Calculated properties

Task: estimate the crystal optics for second-harmonic generation (r2SCAN+rVV10's bands, shifted to HSE06's gap) result for (PH4)Cl·3HF in P1 (wavelength: 1064).
Answer: birefringent walk-off at the best phase-matching orientation for a 1064 nm pump 1.0 °, optical anisotropy Δn (1064 nm) 0.048 and min. phase-matched λ2ω 275 nm